Computed values

Task: estimate the r²SCAN result for tetragonal Sc₂MgGaN (P4/mmm, #123).
Answer: unscreened intraband plasma energy 1.28 eV, first (lowest) plasmon energy 13.84 eV, α_s (opaque sample) 54 %, T_vis of a 10 nm film 27 %, width of the photon-energy range with hyperbolic dispersion 0.00 eV and average interband ε₂ between 800 and 2500 nm 20

Q: What does r2SCAN+U give for trigonal BaCoV₂O₈ (P-3, #147)?
A: The magnetic polarization J is 0.072 T.

Q: What does r2SCAN+rVV10 give for FrNa5P2 (Immm)?
A: The average volume per atom is 31 Å^3/atom.

Task: estimate the r²SCAN result for tetragonal NdSm₃Cu₂O₈ (P4mm, #99).
Answer: average volume per atom 13 Å^3/atom

Task: estimate the r²SCAN result for hexagonal WO₃ (P6₃cm, #185).
Answer: calculated bandgap energy 2.4 eV
As measured, WO3 (P21/c) has a band gap of 2.6 eV (bulk).

Task: estimate the HSE result for Hf5TaAg2 (P-4m2) (-1.2% uniaxial strain along [001]).
Answer: electronic density of states near the Fermi level (within about 0.2 eV) 0.698 states/eV per atom, strain energy E_s 2.054 meV per atom and longitudinal stress in uniaxial tension (+) or compression (−) -2.741 GPa

Task: estimate the HSE result for an interstitial hydrogen atom (Hᵢ) in rhombohedral Ca₂LaNbO₆ (R3, #146).
Answer: (+1/-1) defect level above the top of the valence band 3.97 eV and (+1/-1) defect level below the bottom of the conduction band 1.35 eV

Q: What does r2SCAN+rVV10 give for orthorhombic Mo(O₂)F₅ (Immm, #71)?
A: The magnetic polarization J is 0.29 T.

Task: estimate the LDA+SOC result for S substituting for Br in Cs2MoBr6 (Fm-3m) (1 in 24).
Answer: electronic density of states near the Fermi level (within about 0.4 eV) 0.388 states/eV per atom, net spin magnetization integrated over the cell 6.97 Bohr magnetons, maximum atom-resolved spin moment 1.652 Bohr magnetons and max. abs. orbital moment on a single atom 0.223 Bohr magnetons

Task: estimate the r²SCAN result for Y3PtIn5 (P-62m).
Answer: absorption cross section per particle volume (C_abs/V) for a small sphere immersed in water, 400 to 700 nm 12 μm²/μm³ and absorption cross section per particle volume (C_abs/V) for a small sphere immersed in water, 700 to 1350 nm 4.3 μm²/μm³

Q: What does GGA-PBEsol give for monoclinic RbCu₂AgTeSe (Cm, #8)?
A: The mean electronic dielectric constant ε_∞ is 6.200 and the long-wavelength index of refraction (isotropic average) is 2.490.

Task: estimate the r2SCAN+rVV10 result for Rb2ZrCl8 (C2/m).
Answer: occupation n_4p per Rb atom 6.0, VBM-referenced center of mass of the occupied Rb 4p partial DOS -8.88 eV, occupation n_4d per Zr atom 2.4, occupation n_3p per Cl atom 5.4 and VBM-referenced center of mass of the occupied Cl 3p partial DOS -1.57 eV

Task: estimate the HSE result for 3R-MoTe₂ (remark: doubtful: it includes the strain energy of another functional's geometry).
Answer: energy relative to the 2H phase 3.49 meV per atom

Task: estimate the r²SCAN result for orthorhombic LaMg₂InSn (Cmcm, #63).
Answer: La 5d PDOS at E_F (states/eV/La atom) 0.72, La 4f PDOS at E_F (states/eV/La atom) 0.074, In 5s PDOS at E_F (states/eV/In atom) 0.026, In 5p PDOS at E_F (states/eV/In atom) 0.30, Sn 5s PDOS at E_F (states/eV/Sn atom) 0.025 and Sn 5p PDOS at E_F (states/eV/Sn atom) 0.23

Q: What does HSE give for monoclinic Hf₂ZrTi₆CN₂ (Cm, #8)?
A: The electronic density of states near the Fermi level (within about 0.4 eV) is 0.437 states/eV per atom and the ΔE_mix vs. C2/m Zr₃Ti₆CN₂ and C2/m Hf₃Ti₆CN₂ is 0.979 meV per atom.

Task: estimate the r2SCAN+rVV10 result for C7H5MgNO5 (P21/c).
Answer: occupation n_2p per O atom 4.9 and VBM-referenced center of mass of the occupied O 2p partial DOS -2.89 eV

Task: estimate the r2SCAN+rVV10 result for a Ca₂N contact to 1L SnSe (remark: the sheet didn't stay whole).
Answer: unrelaxed separation energy per unit area 2.35 J/m², contact work function 3.62 eV and VL shift on addition of the two-dimensional layer 0.561 eV

Q: What does GGA-PBEsol give for orthorhombic MgCdTe₂ (Amm2, #38) ([010] axis strained uniaxially by +3%)?
A: The average volume per atom is 34 Å^3/atom.

Task: estimate the DFT-LDA result for Pt3Al (Pm-3m) (-3.6% biaxial strain in the (001) plane).
Answer: average volume per atom 14 Å^3/atom

Q: What does r²SCAN give for MoCr3 (Fm-3m)?
A: The total magnetic moment per atom is 0.0 μ_B/atom.

Q: What does DFT-LDA give for C3Cl3N3 (C2/c)?
A: The calculated lowest direct bandgap is 3.568 eV.

Task: estimate the HSE result for a substitutional europium impurity at the aluminum site (Eu_Al) in amorphous AlNO (atomic ratio Al:N:O = 42.9:14.3:42.9) (arithmetic mean over sites) (remark: this method failed its lab check in oxides; a learned potential made the glass).
Answer: (0/-1) defect level above the top of the valence band 2.95 eV and (0/-1) defect level below the bottom of the conduction band 1.62 eV

Task: estimate the r²SCAN result for cubic V₆CoAs (Pm-3, #200).
Answer: volume scaling exponent of the magnetic moment 1.75 and K 204 GPa

Task: estimate the r²SCAN result for Nb3CrB7 (Cmcm).
Answer: calculated bandgap energy 0.0 eV

Q: What does r2SCAN with HSE06 band edges give for a substitutional magnesium impurity at the zirconium site (Mg_Zr) in polar orthorhombic ZrO₂ (remark: further charges may be stable)?
A: The ZPL of the conduction-band-to-defect transition (initial charge state 0) is 4.05 eV, the E_rel (e⁻ capture at q = 0) is 3.60 eV, the average phonon energy for electron capture in charge state 0 is 54 meV, the lower-bound estimate of the Huang–Rhys parameter S for electron trapping in charge state 0 is 66.2 and the classical energy barrier to non-radiative electron capture by the defect in charge state 0 is 0.01 eV.

Q: What does r2SCAN+rVV10 give for monoclinic MoO₂ (010) on SrMg₂Bi₂ (0001) (remark: this method failed a lab check: work of separation)?
A: The work of separation per unit area is 0.99 J/m².

Task: estimate the r²SCAN result for cubic TiRhCuAl (F-43m, #216).
Answer: cell length a 6.047 Å

Q: What does PBE0 give for a substitutional sulfur impurity at the oxygen site (S_O) in bixbyite In₂O₃?
A: The (+2/0) defect level above the top of the valence band is 1.92 eV.

Q: What does r²SCAN give for Sc2RhGa2 (P4/mbm)?
A: The color coordinate L* is 76, the CIELAB a* is 0.00, the b* is 2 and the CIELAB chroma is 2.

Task: estimate the HSE06+D3 result for CH4N2Se (P21212) (at 2 GPa).
Answer: m_e* 1.10 m₀

Q: What does r2SCAN+rVV10 give for monoclinic V₇Se₁₂ (C2/m, #12)?
A: The total magnetic moment per atom is 0.0 μ_B/atom.

Q: What does r²SCAN give for BiNbO4 (Pnna)?
A: The distance between the nearest niobium and oxygen atoms is 1.85 Å and the distance between the nearest bismuth and oxygen atoms is 2.14 Å.